Simulation summary

Q: What does r²SCAN give for Nb5MnRu6 (space group No. 71)?
A: The N(E_F) is 0.59 per eV per atom.

Q: What does r²SCAN give for TaCu2Au3 (space group P4/mmm)?
A: The N(E_F) is 0.49 per eV per atom.